First-principles data

lautite (CuAsS) was studied in HSEsol, where its total spin moment per formula unit equals 0.00 μB.
Within DFT (PBE), Cr3HC2O2 [P-6m2] is found to have a total spin moment per formula unit of 0.00 μB.
Within HSE06+D3, Cs2CrP2 [P-1] is found to have a total spin moment per formula unit of 2.0 μB.
CoNiAg14 [Cmmm] was studied in DFT (PBEsol) (remark: another spin order may be lower), where its total spin moment per formula unit equals 1.39 μB.